GGA-PBEsol predicts that NaZr$_3$O$_2$N$_2$ [R$\bar{3}$m] has a volume of the conventional unit cell (hexagonal axes, Z = 3) of 287.8 Å³. r2SCAN+rVV10 predicts that AlRhS$_3$ [R3c] has a volume of the conventional unit cell (hexagonal axes) of 499.5 Å³, a number of formula units Z of 6 and a volume per atom of 16.65 Å³. PBEsol+D3(BJ) gives NaTl-type lithium aluminide a volume of the conventional unit cell of 242.1 Å³ and a number of atoms in the cell of 16. GGA-PBEsol predicts that Pb$_3$Bi$_2$S$_6$ [Cmcm] has a volume of the conventional unit cell (Z = 4) of 1113 Å³ and a volume per atom of 25.30 Å³. r2SCAN meta-GGA gives MgCuP [P6$_3$mc] a volume of the conventional unit cell of 89.10 Å³ and a number of formula units Z of 2. r2SCAN+rVV10 gives Ag$_2$PbMgCl$_6$ [R3] a volume of the conventional unit cell (hexagonal axes) of 734.4 Å³ and a number of formula units Z of 3. GGA-PBEsol predicts that zinc-blende boron monophosphide [F$\bar{4}$3m] has a volume of the conventional unit cell (Z = 4) of 92.41 Å³. GGA-PBE gives Si$_2$GeO$_6$ [C2] a volume of the conventional unit cell of 245.7 Å³ and a number of formula units Z of 2. r2SCAN meta-GGA gives Th$_4$Pa$_3$Ru$_3$ [Pnma] a volume of the conventional unit cell (40 atoms) of 1026 Å³. GGA-PBEsol predicts that Ti$_2$N$_2$O [Cmc2$_1$] has a volume of the conventional unit cell (20 atoms) of 324.8 Å³ and a volume per atom of 16.24 Å³. r2SCAN meta-GGA gives Re$_2$SiP$_2$ [Pbcn] a volume of the conventional unit cell of 564.8 Å³, a number of atoms in the cell of 40 and a volume per atom of 14.12 Å³. vdW-DF3-opt2 predicts that HfRe [Pm$\bar{3}$m] has a volume of the conventional unit cell of 34.59 Å³ and a number of atoms in the cell of 2.